ordered Si₀.₇₅Ge₀.₂₅O₂ (C2) | rigid-ion Morse (force field) | cell volume V (24 atoms) 347.7 Å³
ScTiN₂ (R-3m) | PET-MAD-S 1.6 (machine-learned potential) | cell volume V (hexagonal axes, Z = 3) 124.2 Å³ | volume per atom 10.35 Å³
CaPdGaGe (R3m) | DFT (r2SCAN) | cell volume V (hexagonal axes, 12 atoms) 251.6 Å³
Sr₂V₃O₉ (Cc) | hybrid DFT (HSE06) | cell volume V 744.2 Å³ | number of formula units Z 4 | volume per atom 13.29 Å³
PbSnTe₂ (P4/mmm) | r2SCAN+rVV10 | cell volume V 132.0 Å³ | number of formula units Z 1
GaAlNSb (Pmm2) | DFT-PBEsol | cell volume V 72.79 Å³ | number of formula units Z 1
La₄As₃N (Pm-3m) | DFT-PBEsol | cell volume V (Z = 1) 210.1 Å³
Ag₂CuGeTe₄ (I-42m) | PET-OMat-S (machine-learned potential) | cell volume V 481.3 Å³ | number of atoms in the cell 16
Sn5C4Si (Cm) | SevenNet-0 (machine-learned potential) | cell volume V 374.0 Å³ | number of formula units Z 2 | volume per atom 18.70 Å³
SnGeSi (P-3m1) | DFT-PBEsol | cell volume V (Z = 2) 152.3 Å³
AgNO3 (P21212) | DFT-PBEsol | cell volume V (10 atoms) 127.7 Å³
Ce2CN2O2 (P-3m1) | DFT (r2SCAN) | cell volume V 111.9 Å³ | number of atoms in the cell 7
KLi₂F₃ (Immm) | AM05 | cell volume V (12 atoms) 141.6 Å³
Cs₆OBr₄ (R-3c) | DFT-PBEsol | cell volume V (hexagonal axes, Z = 6) 2735 Å³
ZnSe (Pmmn) | PET-OMat-S+D3(BJ) (machine-learned potential) | cell volume V (Z = 6) 293.9 Å³ | volume per atom 24.49 Å³
Co₃Pd (P6₃/mmc) | DFT (r2SCAN) | cell volume V 95.12 Å³ | number of atoms in the cell 8
Sn₄Ge₈Se₃STe₈ (P3m1) | PET-MAD-S 1.6 (machine-learned potential) | cell volume V (24 atoms) 673.9 Å³
AgZn2InO4 (I-42m) | PBEsol+U | cell volume V 207.3 Å³ | number of atoms in the cell 16
Si₅C₃ (P-43m) | PET-MAD-S 1.6 (machine-learned potential) | cell volume V 99.70 Å³ | number of formula units Z 1
GaB₄N₅ (R3m) | optB88-vdW | cell volume V (hexagonal axes) 211.6 Å³ | number of formula units Z 3
InGaTeS (Pm) | vdW-DF2 | cell volume V 267.3 Å³ | number of formula units Z 2
ordered Hf₀.₅Ti₀.₅O₂ (P-4m2) | DFT-PBE | cell volume V (6 atoms) 63.91 Å³
MgSc₂SnO₆ (Imm2) | SevenNet-l3i5+D3(BJ) (machine-learned potential) | cell volume V (20 atoms) 240.5 Å³ | volume per atom 12.02 Å³
chalcopyrite MgSnAs₂ | hybrid DFT (HSE06) | cell volume V 441.1 Å³ | number of formula units Z 4
Ni₃CoO₆ (P-1) | DFT (r2SCAN) | cell volume V 176.6 Å³ | number of formula units Z 2
YNiH₄ (Cmcm) | DFT (r2SCAN) | cell volume V (Z = 4) 195.6 Å³
NiIn₂Sb₃ (P6₃/mmc) | r2SCAN+rVV10 | cell volume V (Z = 2) 296.2 Å³
C4S4F6 (P-1) | r2SCAN+D4 | cell volume V 230.6 Å³ | number of atoms in the cell 14
ZnAc₂O₄ (I4/mmm) | MACE-MPA-0+D3(BJ) (machine-learned potential) | cell volume V (14 atoms) 201.4 Å³
Y₂O₃ (R-3) | hybrid DFT (HSE06) | cell volume V (hexagonal axes, 60 atoms) 893.4 Å³
IrPt₃Si₈ (Pm-3m) | DFT (r2SCAN) | cell volume V 188.6 Å³ | number of atoms in the cell 12 | volume per atom 15.72 Å³
La₂LuYO₆ (Pm) | MACE-MPA-0 (machine-learned potential) | cell volume V 149.2 Å³ | number of atoms in the cell 10